Within r2SCAN+U, NbO₄Ti (C2/c) (remark: the magnetic order is undecided) is found to have a total magnetic moment of 1.00 μB/formula unit.
orthorhombic O₃RuSr was studied in PBE, where its net magnetic moment per formula unit equals 1.98 μB.
AlTi7N8 (Fm-3m) was studied in r2SCAN+rVV10, where its total spin moment equals 0.00 μB per formula unit.
CrIr₂Te₄ (C2/m) was studied in HSE06 (remark: another spin order may be lower), where its magnetic moment per formula unit equals 4.1 μB.
Within r2SCAN+U, Cd₃Co₃Fe₂O₁₂ (Ia3̄d) is found to have a magnetic moment of 5.0 μB/formula unit.
Within LDA, Fe₃GaGeMn₃ (P4mm) (remark: another spin order may be lower) is found to have a magnetic moment per formula unit of 12.63 μB.
Within r2SCAN, O₇Sn₂Sr₃ (I4/mmm) is found to have a total magnetic moment of 0.00 μB per formula unit.
RbVBr3 (P63/mmc) was studied in r2SCAN+U, where its net moment equals 0.00 μB/formula unit.
Within r2SCAN, B₂CFe₃Sc₆Zn₃ (C2/m) (remark: another spin order may be lower) is found to have a total spin moment per formula unit of 1.75 μB.
Lu₄Pd₃ (I4̄3d) was studied in r2SCAN, where its total spin moment per formula unit equals 0.00 μB.
Co₂CuInSn₂Ta₂Ti (Imm2) was studied in r2SCAN, where its magnetic moment equals 0.00 μB per formula unit.
CoCu₃Ga₄Y₂ (P4̄m2) was studied in r2SCAN, where its total spin moment equals 0.00 μB per formula unit.
GaGeLi (P6₃mc) was studied in r2SCAN, where its magnetic moment per formula unit equals 0.00 μB.
Within r2SCAN+rVV10, PuRb₃Te₆Y₂ (C2/m) is found to have a net magnetic moment of 0.00 μB per formula unit.
CuMn₂S₄Sn (I4̄2m) was studied in PBEsol, where its magnetic moment per formula unit equals 0.00 μB.
Within r2SCAN, BiPd₃ (Cmcm) is found to have a total spin moment of 0.00 μB/formula unit.
Within HSE12s, Hf₃S₇SeV (P3m1) (remark: another spin order may be lower) is found to have a magnetic moment per formula unit of 1.00 μB.
Within LDA, L12 FeNi₃ is found to have a magnetic moment of 4.60 μB/formula unit.
Fe₂MnNi₄ (Imm2) was studied in r2SCAN (remark: doubtful: it relaxed to a cell whose proportions differ from the given one's by over 8%; another spin order may be lower), where its total spin moment equals 12.15 μB/formula unit.
Within r2SCAN, CeGeNRh (P4/nmm) is found to have a total spin moment of 0.00 μB/formula unit.
Cu₇V (Fm3̄m) was studied in MVS (remark: another spin order may be lower), where its net moment equals 3.12 μB per formula unit.
Within PBEsol, AuPrSn (P6₃mc) (remark: other calculations of this phase find no net moment) is found to have a net magnetic moment of 2.11 μB per formula unit.
Within PBE, O₄TiV (I4̄m2) is found to have a total magnetic moment per formula unit of 0.98 μB.
NiTa3O8 (Amm2) was studied in PBE, where its magnetic moment equals 1.01 μB per formula unit.